DFT results

## ZnIr2Se4 [C2/m, monoclinic]
DFT (r2SCAN) results
cell volume: 274.8 Å³
number of atoms in the cell: 14

## Be2InSi2N5 [Pc, monoclinic]
DFT (r2SCAN) results
cell volume (Z = 8): 747.2 Å³

## 3R-CuCrO2
PBE0 results
cell volume (hexagonal axes, Z = 3): 131.0 Å³

## CsRbLi3Br5 [Cm, monoclinic]
WC results
cell volume: 586.7 Å³
number of atoms in the cell: 20

## MnPd3Cu3 [P63/m]
DFT (r2SCAN) results
cell volume (14 atoms): 189.3 Å³
volume per atom: 13.52 Å³

## RuRh4Al5 [P4/m]
DFT (PBEsol) results
cell volume: 131.0 Å³
number of atoms in the cell: 10
volume per atom: 13.10 Å³

## BiNbO4 [Cmmm, orthorhombic]
MACE-MPA-0 (machine-learned potential) results
cell volume: 176.4 Å³
number of atoms in the cell: 12
volume per atom: 14.70 Å³

## Y2Cl3 [C2/m, monoclinic]
r²SCAN+D4 results
cell volume: 517.8 Å³
number of atoms in the cell: 20

## Cd2HgZnS4 [Cm, monoclinic]
PET-OMat-S (machine-learned potential) results
cell volume: 750.3 Å³
number of formula units Z: 4

## TlHgMnCl5 [C2/c, monoclinic]
r²SCAN+U+rVV10 results
cell volume: 891.5 Å³
number of formula units Z: 4

## CdZn3S4 [P3m1, trigonal]
DFT (PBEsol) results
cell volume: 164.4 Å³
number of formula units Z: 1
volume per atom: 20.55 Å³

## Y12Fe6Pb [Im-3, cubic]
DFT (PBE) results
cell volume: 933.7 Å³
number of formula units Z: 2

## FrKNaAs [P-3m1]
DFT (r2SCAN) results
cell volume (Z = 2): 316.7 Å³

## TaV3Pd4 [Pmm2, orthorhombic]
PET-OMAD-S (machine-learned potential) results
cell volume (8 atoms): 115.6 Å³

## MnOs3 [P63/mmc]
DFT (r2SCAN) results
cell volume (8 atoms): 108.6 Å³
volume per atom: 13.58 Å³

## NbRhAl2 [P4/mmm]
PET-OMAD-S (machine-learned potential) results
cell volume (4 atoms): 59.04 Å³
volume per atom: 14.76 Å³

## ScInO3 [R3c, rhombohedral]
PW91 results
cell volume (hexagonal axes): 380.4 Å³
number of atoms in the cell: 30
volume per atom: 12.68 Å³

## TlGe3VO9 [P-6c2, hexagonal]
PBE+U results
cell volume: 429.0 Å³
number of atoms in the cell: 28

## Y2Cu2Ge [C2/m, monoclinic]
DFT (PBEsol) results
cell volume: 189.4 Å³
number of atoms in the cell: 10
volume per atom: 18.94 Å³

## Y6Sb5S [C2/m, monoclinic]
r²SCAN+rVV10 results
cell volume (Z = 2): 675.1 Å³
volume per atom: 28.13 Å³

## RbLiY2Ge2S6 [P21/m, monoclinic]
r²SCAN+rVV10 results
cell volume (24 atoms): 600.2 Å³

## MnCrO3 [Cc]
r²SCAN+U results
cell volume (Z = 4): 199.2 Å³

## Pb5S4Se [C2/m]
DFT (r2SCAN) results
cell volume (20 atoms): 544.0 Å³
volume per atom: 27.20 Å³

## ordered Sn0.5Si0.5O2 [I-4, tetragonal]
rigid-ion Morse (force field) results
remark: doubtful
cell volume: 270.4 Å³
number of atoms in the cell: 12

## Al4PAs3 [Cm, monoclinic]
PBE+D3(BJ) results
cell volume: 353.7 Å³
number of formula units Z: 2
volume per atom: 22.10 Å³

## GeSi2N4 [R3m]
DFT (LDA) results
cell volume (hexagonal axes): 364.8 Å³
number of atoms in the cell: 42

## ThAl2 [P6/mmm, hexagonal]
DFT (r2SCAN) results
cell volume (3 atoms): 70.34 Å³

## CoSi [F-43m, cubic]
DFT (PBEsol) results
cell volume (Z = 4): 127.0 Å³

## Na2ClBr [P4/mmm, tetragonal]
r²SCANh results
cell volume: 95.42 Å³
number of formula units Z: 1

## Ca4Cd3HgGe4 [I-42m, tetragonal]
DFT (PBEsol) results
cell volume (24 atoms): 553.3 Å³
volume per atom: 23.05 Å³

## Na3Li(SO4)2·6H2O [R3c]
DFT (PBEsol) results
cell volume (hexagonal axes): 1839 Å³
number of formula units Z: 6

## LiNi4Co4Ga3O16 [C2, monoclinic]
DFT (r2SCAN) results
cell volume (56 atoms): 530.9 Å³
volume per atom: 9.480 Å³